DFT results

Q: What does r²SCAN give for HgZnS2 (Pmn21)?
A: The highest polar longitudinal frequency is 327 cm-1.

Task: estimate the r²SCAN result for SnGeO3 (R-3, No. 148).
Answer: highest polar longitudinal frequency 882 cm-1

Task: estimate the r2SCAN and r2SCAN+rVV10 result for Rb2Te (P63/mmc, No. 194).
Answer: highest polar longitudinal frequency 130 cm-1

Q: What does r²SCAN give for M′-type SmTaO4?
A: The highest polar longitudinal frequency is 829 cm-1.